Calculated properties

At the DFT-r2SCAN level, Zr4Sn (space group Imma, no. 74) (remark: metallic, and in good metals electrons carry most of the heat) shows a bulk over shear modulus of 2.59, a longitudinal sound speed of 4.65 km/s, a transverse sound speed of 2.35 km/s, a mean sound speed of 2.63 km/s, a Debye temperature of 278 K and a minimum lattice thermal conductivity of 0.66 W/(m K).
According to DFT-r2SCAN, Bi2ScIrO8 (space group Cmmm, no. 65) (remark: metallic, and in good metals electrons carry most of the heat) has a bulk over shear modulus of 2.11, a longitudinal sound speed of 5.18 km/s, a transverse sound speed of 2.79 km/s, a mean sound speed of 3.12 km/s, a Debye temperature of 393 K and a minimum lattice thermal conductivity of 1.1 W/(m K).
According to DFT-r2SCAN, LiGaSnF6 (space group P312, no. 149) has a bulk over shear modulus of 2.91, a longitudinal sound speed of 4.69 km/s, a transverse sound speed of 2.28 km/s, a mean sound speed of 2.56 km/s, a Debye temperature of 323 K and a minimum lattice thermal conductivity of 0.93 W/(m K).
According to DFT-r2SCAN, CuAl2Cr3S8 (space group R3m, no. 160) has a bulk over shear modulus of 1.97, a longitudinal sound speed of 6.77 km/s, a transverse sound speed of 3.73 km/s, a mean sound speed of 4.15 km/s, a Debye temperature of 476 K and a minimum lattice thermal conductivity of 1.2 W/(m K).
According to DFT-r2SCAN, fluorite CdF2 (space group Fm-3m) has a bulk over shear modulus of 3.27, a longitudinal sound speed of 4.99 km/s, a transverse sound speed of 2.33 km/s, a mean sound speed of 2.62 km/s, a Debye temperature of 331 K and a minimum lattice thermal conductivity of 0.97 W/(m K). Experiment gives it a longitudinal speed of sound of 4.838 km/s (fluorite, 295 K, Hill average of single-crystal constants, ultrasonic pulse), a transverse speed of sound of 2.274 km/s (fluorite, 295 K, Hill average of single-crystal constants, ultrasonic pulse) and a Debye temperature of 317 K (CaF2 type, 298 K, diffraction, X-ray Debye-Waller factors).
According to DFT-r2SCAN, Sr3ZrTi2O9 (space group P-3m1) has a bulk over shear modulus of 1.63, a longitudinal sound speed of 7.91 km/s, a transverse sound speed of 4.60 km/s, a mean sound speed of 5.10 km/s, a Debye temperature of 651 K and a minimum lattice thermal conductivity of 1.8 W/(m K).
At the r2SCAN+U level, Ca2CrNb2O8 (space group P-1, no. 2) shows a bulk over shear modulus of 2.42, a longitudinal sound speed of 5.74 km/s, a transverse sound speed of 2.96 km/s, a mean sound speed of 3.31 km/s, a Debye temperature of 424 K and a minimum lattice thermal conductivity of 1.2 W/(m K).
At the r2SCAN+rVV10 level, C11H8N2S (space group P21, no. 4) shows a bulk over shear modulus of 2.63, a longitudinal sound speed of 3.34 km/s, a transverse sound speed of 1.68 km/s, a mean sound speed of 1.88 km/s, a Debye temperature of 259 K and a minimum lattice thermal conductivity of 0.79 W/(m K).
At the r2SCAN+U level, CuMg14NiO16 (space group Pmmm, no. 47) shows a bulk over shear modulus of 1.35, a longitudinal sound speed of 9.16 km/s, a transverse sound speed of 5.59 km/s, a mean sound speed of 6.18 km/s, a Debye temperature of 875 K and a minimum lattice thermal conductivity of 2.6 W/(m K).
At the DFT-r2SCAN level, SrAuGe (space group P-6m2, no. 187) (remark: metallic, and in good metals electrons carry most of the heat) shows a bulk over shear modulus of 2.20, a longitudinal sound speed of 3.45 km/s, a transverse sound speed of 1.84 km/s, a mean sound speed of 2.05 km/s, a Debye temperature of 208 K and a minimum lattice thermal conductivity of 0.46 W/(m K).
According to DFT-r2SCAN, tri-alpha-PbO2-type ZnTa2O6 has a bulk over shear modulus of 2.56, a longitudinal sound speed of 5.70 km/s, a transverse sound speed of 2.89 km/s, a mean sound speed of 3.24 km/s, a Debye temperature of 429 K and a minimum lattice thermal conductivity of 1.3 W/(m K).
According to DFT-r2SCAN, V4Al41 (space group F-43m) (remark: metallic, and in good metals electrons carry most of the heat) has a bulk over shear modulus of 1.90, a longitudinal sound speed of 7.45 km/s, a transverse sound speed of 4.14 km/s, a mean sound speed of 4.62 km/s, a Debye temperature of 541 K and a minimum lattice thermal conductivity of 1.4 W/(m K).
At the DFT-r2SCAN level, YPd4CuSn2 (space group R-3m, no. 166) (remark: metallic, and in good metals electrons carry most of the heat) shows a bulk over shear modulus of 4.79, a longitudinal sound speed of 3.88 km/s, a transverse sound speed of 1.57 km/s, a mean sound speed of 1.78 km/s, a Debye temperature of 203 K and a minimum lattice thermal conductivity of 0.58 W/(m K).
At the DFT-r2SCAN level, Mg8Zn (space group I4/mmm) (remark: metallic, and in good metals electrons carry most of the heat) shows a bulk over shear modulus of 2.92, a longitudinal sound speed of 5.21 km/s, a transverse sound speed of 2.53 km/s, a mean sound speed of 2.84 km/s, a Debye temperature of 305 K and a minimum lattice thermal conductivity of 0.74 W/(m K).
At the DFT-r2SCAN level, Ni7Rh (space group Fm-3m) (remark: metallic, and in good metals electrons carry most of the heat) shows a bulk over shear modulus of 2.06, a longitudinal sound speed of 6.13 km/s, a transverse sound speed of 3.33 km/s, a mean sound speed of 3.71 km/s, a Debye temperature of 496 K and a minimum lattice thermal conductivity of 1.4 W/(m K).
According to DFT-r2SCAN, Ru2MnAl (space group P4/mmm, no. 123) (remark: metallic, and in good metals electrons carry most of the heat) has a bulk over shear modulus of 1.65, a longitudinal sound speed of 6.63 km/s, a transverse sound speed of 3.84 km/s, a mean sound speed of 4.26 km/s, a Debye temperature of 536 K and a minimum lattice thermal conductivity of 1.4 W/(m K).